{"compound": "ScNiSb2", "space_group": "P4/nmm", "method": "r2SCAN", "Ni quadrupolar coupling constant C_Q (absolute value) [MHz]": 5.45, "position of the highest-frequency peak in the nickel NQR spectrum [MHz]": 2.73}